GaIn2P2As in Imm2 / PET-MAD-S 1.6+D3(BJ) (machine-learned potential) / volume of the unit cell: 292.1 Å³ / number of formula units Z: 2 / volume per atom: 24.35 Å³
SiC (silicon carbide) in P63/mmc / SevenNet-l3i5 (machine-learned potential) / volume of the unit cell (4 atoms): 34.17 Å³
zinc-blende magnesium oxide / DFT (LDA) / volume of the unit cell (8 atoms): 92.49 Å³
InCu2Ta in Fm-3m / OFR2 / volume of the unit cell: 241.3 Å³ / number of atoms in the cell: 16
NiFeZnO4 in Imma / PET-OMat-S (machine-learned potential) / volume of the unit cell (Z = 4): 300.7 Å³ / volume per atom: 10.74 Å³
Al4Hf8CN3 in P-3m1 / DFT-PBEsol / volume of the unit cell (Z = 1): 249.4 Å³
PbAgO2 in C2/m / DFT-r2SCAN / volume of the unit cell: 285.6 Å³ / number of formula units Z: 4 / volume per atom: 17.85 Å³
HgMg2S3 in Fdd2 / DFT-r2SCAN / volume of the unit cell (96 atoms): 2274 Å³ / volume per atom: 23.69 Å³
CsSc15Zr6B24Sb6N6 in P-62m / DFT-r2SCAN / volume of the unit cell (58 atoms): 815.5 Å³
Re3VS4Te4 in R3m / MACE-MPA-0 (machine-learned potential) / volume of the unit cell (hexagonal axes, Z = 3): 790.9 Å³
GaCu3TiTa in Amm2 / PET-OMat-S (machine-learned potential) / volume of the unit cell (Z = 2): 173.0 Å³
K3O4F in I4/mmm / r2SCAN-L / volume of the unit cell (16 atoms): 275.1 Å³